Calculated properties

We ran r²SCAN shifted to the HSE06 gap on LiBaLuS3 (No. 63) and found that its real part of the refractive index for E ∥ a at 589 nm is 2.40, its refractive index along the b axis at 589 nm is 2.33 and its c-axis refractive index at 589 nm is 2.35.